crystal; space group; method; result
trigonal In2GaPBi2; P3m1, trigonal; DFT-PBEsol; "volume of the conventional unit cell 188.7 Å³; number of atoms in the cell 6; volume per atom 31.45 Å³"
tetragonal Mo2Ta3Ti; P4/mmm, tetragonal; DFT (r2SCAN); "unit cell volume 101.8 Å³; number of atoms in the cell 6"
trigonal Zn2GeF6; P-31m, trigonal; DFT (r2SCAN); "unit-cell volume 115.1 Å³; number of atoms in the cell 9; volume per atom 12.79 Å³"
TaN; P63/mmc; DFT-PBE; "unit cell volume 42.96 Å³; number of formula units Z 2; volume per atom 10.74 Å³"
AcAsS; P4mm; DFT (r2SCAN); "cell volume 320.5 Å³; number of atoms in the cell 12"
hexagonal Nb6Rb2P3S6; P-62m, hexagonal; DFT (r2SCAN); "volume of the conventional unit cell 343.9 Å³; number of atoms in the cell 17"
monoclinic Pb2CN2Cl2; C2/m, monoclinic; DFT (r2SCAN); cell volume V (14 atoms) 301.3 Å³
Y6ScGaN8; C2/m; DFT-PBEsol; "conventional cell volume (32 atoms) 426.9 Å³; volume per atom 13.34 Å³"
tetragonal RhCaSi; P4/nmm, tetragonal; PET-OMat-S (machine-learned potential); conventional cell volume (Z = 2) 120.3 Å³
LiFe2GaRh2O8; P43212; r2SCAN+U; "unit-cell volume 585.8 Å³; number of formula units Z 4"
monoclinic Bi4Sb2S9; C2/c, monoclinic; r2SCAN+rVV10; "unit cell volume 1663 Å³; number of formula units Z 4; volume per atom 27.72 Å³"
KSrH3; Pm-3m; DFT-PBEsol; "unit cell volume 94.86 Å³; number of formula units Z 1"